Calculated properties

Task: estimate the hybrid DFT (HSE06) result for wurtzite AlN (P63mc).
Answer: bulk modulus in HSE06 212.2 GPa, shear modulus in HSE06 131 GPa and Young's modulus in HSE06 326 GPa
Measurements on it find a bulk modulus of 210 GPa (wurtzite, 300 K, adiabatic, derived from single-crystal stiffnesses), a shear modulus of 130.8 GPa and a Young's modulus of 308 GPa (298 K).